* V5O4(PO4)2 [No. 2]: r2SCAN unit cell volume (Z = 1) 194.8 Å³, volume per atom 10.25 Å³
* Sr4AuGa [No. 123]: PBEsol unit-cell volume (Z = 1) 211.0 Å³
* Sc2CrMnCSi2 [No. 8]: PBEsol volume of the unit cell 192.1 Å³, number of formula units Z 2, volume per atom 13.72 Å³
* Ra2PtUO6 [I4/m]: r2SCAN+rVV10 unit cell volume (Z = 2) 328.8 Å³
* BaTiSe3 [No. 33]: r2SCAN unit cell volume 528.0 Å³, number of atoms in the cell 20, volume per atom 26.40 Å³
* Hg2TeS [P-4m2]: LDA cell volume V (4 atoms) 116.5 Å³
* NbAu7 [No. 229]: revPBE unit cell volume (Z = 2) 293.9 Å³
* GeSiC [I41md]: r2SCAN cell volume 169.1 Å³, number of atoms in the cell 12
* ZrMo3N4 [P-3m1]: PET-OMat-S (machine-learned potential) volume of the conventional unit cell (Z = 1) 84.75 Å³, volume per atom 10.59 Å³
* ordered Ba2RuTa0.5Nb0.5O6 [No. 139]: MACE-MPA-0 (machine-learned potential) unit cell volume (40 atoms) 561.0 Å³, volume per atom 14.03 Å³
* KSc3O5 [No. 11]: r2SCAN+rVV10 unit cell volume 244.8 Å³, number of atoms in the cell 18
* LaPt2Zn2 [No. 139]: PBEsol unit-cell volume 189.1 Å³, number of formula units Z 2, volume per atom 18.91 Å³